Calculated properties

Q: What does DFT-r2SCAN give for Ca$_{7}$ZnHf$_{12}$O$_{32}$ [Cm]?
A: The unit cell volume (Z = 2) is 1461 Å³ and the volume per atom is 14.05 Å³.

Task: estimate the DFT-r2SCAN result for C14 YbOs$_{2}$.
Answer: unit cell volume (Z = 4) 209.4 Å³ and volume per atom 17.45 Å³

Q: What does optB88-vdW give for GaAlN$_{2}$ [P4/mmm]?
A: The cell volume V is 36.66 Å³ and the number of formula units Z is 1.

Task: estimate the DFT-PBEsol result for EuFCl [P4/nmm].
Answer: cell volume 111.0 Å³, number of atoms in the cell 6 and volume per atom 18.50 Å³

Task: estimate the optB88-vdW result for Rh$_{2}$NiAl$_{3}$ [P4/mmm].
Answer: volume of the conventional unit cell 78.22 Å³, number of formula units Z 1 and volume per atom 13.04 Å³

Task: estimate the r2SCAN+rVV10 result for HfMn5O6 [P-6] (remark: not the ground state).
Answer: cell volume (Z = 1) 140.4 Å³

Task: estimate the optB86b-vdW result for In3Al2P3As2 [Imm2].
Answer: conventional cell volume 495.2 Å³ and number of formula units Z 2

Task: estimate the MACE-MPA-0 (machine-learned potential) result for CsRbAgAsCl6 [F-43m].
Answer: unit-cell volume 1177 Å³ and number of atoms in the cell 40

Task: estimate the OFR2 result for BiNiO$_{3}$ [R$\bar{3}$c].
Answer: unit cell volume (hexagonal axes, 30 atoms) 326.5 Å³

Q: What does EAM (force field) give for Cu$_{8}$Ti$_{2}$Pt [C2/m]?
A: The unit cell volume (Z = 2) is 280.9 Å³.

Q: What does r2SCAN+rVV10 give for Tl3AgTe2 [P21/c]?
A: The cell volume V is 733.4 Å³, the number of atoms in the cell is 24 and the volume per atom is 30.56 Å³.

Task: estimate the PET-OMat-S (machine-learned potential) result for Mg$_{4}$PdRh [Cmmm].
Answer: unit-cell volume (12 atoms) 212.5 Å³

Q: What does PBE+D3(BJ) give for InB$_{5}$P$_{6}$ [Amm2]?
A: The conventional cell volume is 404.1 Å³ and the number of atoms in the cell is 24.

Task: estimate the r2SCAN+rVV10 result for BaAl$_{2}$Si$_{3}$S$_{10}$ [P4/mcc].
Answer: volume of the conventional unit cell (Z = 4) 1676 Å³

Task: estimate the DFT-PBEsol result for ordered Hg$_{0.5}$Cd$_{0.5}$Te [P$\bar{4}$m2].
Answer: unit cell volume (8 atoms) 275.5 Å³

Q: What does DFT-PBEsol give for IrSi [P213]?
A: The unit cell volume (Z = 4) is 105.8 Å³.